Calculated properties

Crystal & Space group & Theory & Result \\
\hline
Sr6YSc(BO3)6 & R-3 & DFT-r2SCAN & Y 4d orbital occupancy per atom 1.1; Y 4d-band center vs. VBM (occupied states) -3.04 eV; Sc 3d orbital occupancy per atom 1.2; Sc 3d-band center vs. VBM (occupied states) -3.24 eV; B 2p orbital occupancy per atom 1.0; B 2p-band center vs. VBM (occupied states) -4.04 eV \\
monoclinic RbGeH & P2_1/m & r2SCAN+rVV10 & H 1s orbital occupancy per atom 1.1; H 1s-band center vs. VBM (occupied states) -4.98 eV \\
tetragonal DyFe4Ge2 & P4_2/mnm & DFT-r2SCAN & Ge 4p orbital occupancy per atom 3.3; occupied Ge 4p band centre relative to EF -3.52 eV \\
tetragonal LaRhIrP2 & P4/nmm & DFT-r2SCAN & Ir 5d orbital occupancy per atom 7.9; occupied Ir 5d band centre relative to EF -3.73 eV; P 3p orbital occupancy per atom 3.5; occupied P 3p band centre relative to EF -4.71 eV \\
Cs3AlO3 & P21/c & DFT-r2SCAN & Cs 5p orbital occupancy per atom 5.9; Cs 5p-band center vs. VBM (occupied states) -8.00 eV; Al 3p orbital occupancy per atom 0.8; Al 3p-band center vs. VBM (occupied states) -2.44 eV; O 2p orbital occupancy per atom 5.3; O 2p-band center vs. VBM (occupied states) -1.14 eV \\
Zr4GeSb7 & Pm & DFT-r2SCAN & Sb 5s orbital occupancy per atom 1.6; occupied Sb 5s band centre relative to EF -9.58 eV; Sb 5p orbital occupancy per atom 3.4; occupied Sb 5p band centre relative to EF -3.17 eV \\
AlPaVO6 & P312 & DFT-r2SCAN & Al 3p orbital occupancy per atom 0.6; Al 3p-band center vs. VBM (occupied states) -5.64 eV; Pa 6d orbital occupancy per atom 1.5; Pa 6d-band center vs. VBM (occupied states) -5.20 eV; Pa 5f orbital occupancy per atom 1.4; Pa 5f-band center vs. VBM (occupied states) -3.70 eV \\
monoclinic C4H16I4N2O2Pb & P2_1/c & r2SCAN+rVV10 & Pb 6p orbital occupancy per atom 1.6; Pb 6p-band center vs. VBM (occupied states) -3.22 eV; C 2p orbital occupancy per atom 2.8; C 2p-band center vs. VBM (occupied states) -6.22 eV; O 2p orbital occupancy per atom 4.8; O 2p-band center vs. VBM (occupied states) -4.79 eV \\
tetragonal CaYCu2 & P4/mmm & DFT-r2SCAN & Y 4d orbital occupancy per atom 2.5; occupied Y 4d band centre relative to EF -1.96 eV; Cu 3d orbital occupancy per atom 9.8; occupied Cu 3d band centre relative to EF -3.04 eV \\
monoclinic Cs2Mo5O16 & C2/c & DFT-r2SCAN & Cs 5p orbital occupancy per atom 6.0; Cs 5p-band center vs. VBM (occupied states) -5.84 eV; Mo 4d orbital occupancy per atom 3.4; Mo 4d-band center vs. VBM (occupied states) -3.80 eV; O 2p orbital occupancy per atom 4.7; O 2p-band center vs. VBM (occupied states) -2.17 eV \\
orthorhombic CsTc(O2)2NCl & P2_12_12_1 & DFT-r2SCAN & N 2p orbital occupancy per atom 3.4; N 2p-band center vs. VBM (occupied states) -3.11 eV; Cl 3p orbital occupancy per atom 5.5; Cl 3p-band center vs. VBM (occupied states) -2.32 eV \\
monoclinic RbBa2OsO6 & P2_1/c & DFT-r2SCAN & Rb 4p orbital occupancy per atom 5.9; occupied Rb 4p band centre relative to EF -10.80 eV; Ba 5p orbital occupancy per atom 5.9; occupied Ba 5p band centre relative to EF -12.31 eV; Os 5d orbital occupancy per atom 4.7; occupied Os 5d band centre relative to EF -6.34 eV \\
triclinic TlMn3S5 & P-1 & DFT-r2SCAN & Tl 6s orbital occupancy per atom 1.9; occupied Tl 6s band centre relative to EF -5.13 eV; Tl 6p orbital occupancy per atom 0.9; Mn 3d orbital occupancy per atom 5.3; occupied Mn 3d band centre relative to EF -3.46 eV; S 3p orbital occupancy per atom 4.8 \\
Pd2Cu2Sb & R-3m & DFT-r2SCAN & Sb 5p orbital occupancy per atom 3.5; occupied Sb 5p band centre relative to EF -4.80 eV \\
monoclinic Na2Ag2CdCl6 & C2/m & DFT-r2SCAN & Ag 4d orbital occupancy per atom 9.9; Ag 4d-band center vs. VBM (occupied states) -1.56 eV; Cd 4d orbital occupancy per atom 10; Cd 4d-band center vs. VBM (occupied states) -7.49 eV; Cl 3p orbital occupancy per atom 5.7; Cl 3p-band center vs. VBM (occupied states) -2.49 eV \\
NaBa4Pu3O12 & C2/m & r2SCAN+U & Ba 5p orbital occupancy per atom 5.9; Ba 5p-band center vs. VBM (occupied states) -12.02 eV; Pu 6d orbital occupancy per atom 1.6; Pu 6d-band center vs. VBM (occupied states) -3.75 eV; Pu 5f orbital occupancy per atom 4.8; Pu 5f-band center vs. VBM (occupied states) -1.84 eV \\
monoclinic Ca2Ag4F9 & C2/c & DFT-r2SCAN & Ag 4d orbital occupancy per atom 9.8; occupied Ag 4d band centre relative to EF -1.69 eV; F 2p orbital occupancy per atom 5.7; occupied F 2p band centre relative to EF -3.85 eV \\
hexagonal GdZnTl & P6_3/mmc & DFT-r2SCAN & Tl 6s orbital occupancy per atom 1.4; occupied Tl 6s band centre relative to EF -7.35 eV; Tl 6p orbital occupancy per atom 2.8; occupied Tl 6p band centre relative to EF -2.24 eV \\
orthorhombic MnGa3 & Pnma & DFT-r2SCAN & Mn 3d orbital occupancy per atom 5.8; occupied Mn 3d band centre relative to EF -2.57 eV; Ga 4s orbital occupancy per atom 1.1; occupied Ga 4s band centre relative to EF -6.23 eV; Ga 4p orbital occupancy per atom 2.1; occupied Ga 4p band centre relative to EF -3.98 eV \\
hexagonal ordered Ba0.25Ca0.75Te & P6_3/mmc & r2SCAN+rVV10 & Ba 5p orbital occupancy per atom 6.0; Ba 5p-band center vs. VBM (occupied states) -13.08 eV; Te 5s orbital occupancy per atom 1.8; Te 5s-band center vs. VBM (occupied states) -10.00 eV; Te 5p orbital occupancy per atom 5.4; Te 5p-band center vs. VBM (occupied states) -1.60 eV \\
Na2UTi2Te6 & C2/m & r2SCAN+rVV10 & U 6d orbital occupancy per atom 2.5; U 5f orbital occupancy per atom 3.0; occupied U 5f band centre relative to EF -0.89 eV; Ti 3d orbital occupancy per atom 2.7; occupied Ti 3d band centre relative to EF -1.89 eV; Te 5s orbital occupancy per atom 1.8 \\
cubic LaYCuAg & F-43m & DFT-r2SCAN & Cu 3d orbital occupancy per atom 9.7; occupied Cu 3d band centre relative to EF -2.93 eV; Ag 4d orbital occupancy per atom 9.7; occupied Ag 4d band centre relative to EF -5.30 eV \\
Rh2Si & Fm-3m & DFT-r2SCAN & Rh 4d orbital occupancy per atom 8.4; occupied Rh 4d band centre relative to EF -2.56 eV; Si 3p orbital occupancy per atom 2.6; occupied Si 3p band centre relative to EF -4.21 eV \\
rhombohedral La3Ir7Cu2 & R-3m & DFT-r2SCAN & Cu 3d orbital occupancy per atom 9.6; occupied Cu 3d band centre relative to EF -3.11 eV \\